Simulation summary

Within DFT-r2SCAN, the (0001) surface plane of hcp Er (terminated by Er over Er) is found to have an electron work function of 3.67 eV. As measured, Er (A3 (hcp), P63/mmc) has a work function of 3.12 eV (thermionic). Cu10InSn (C2/m, #12) (-2.4% (010) biaxial strain, out-of-plane dimension fixed) was studied in OFR2 (remark: doubtful), where its DOS near E_F (about ±0.4 eV) equals 0.275 states/eV per atom. a zirconium nitride (100) contact to tin diselenide (0001) was studied in r²SCAN+rVV10 with HSE06 band edges (remark: this method failed a lab check: a barrier's change between two metals on one substrate), where its Schottky barrier Φ_n equals 0.13 eV and its Schottky barrier Φ_p equals 1.14 eV. I-42d AgAlTe2(110) on I-42d CuInTe2(110), fit 3 was studied in r²SCAN+rVV10 with dielectric-dependent hybrid r²SCAN band edges (remark: this method missed its lab check), where its valence band offset (AgAlTe2 relative to CuInTe2) equals -0.65 eV and its conduction band offset (AgAlTe2 relative to CuInTe2) equals 0.86 eV.